Computed values

Within r²SCAN+DMFT at 600 K with a fixed double counting, paramagnetic, with an assumed rate for phonons, Fe5Ni4 [I4/mmm, No. 139] (double counting: fixed, bands: r2scan, kelvin: 600) is found to have a resistivity at 600 K by DMFT of 80 μΩ cm and a Seebeck coefficient at 600 K by DMFT of -3.3 μV/K.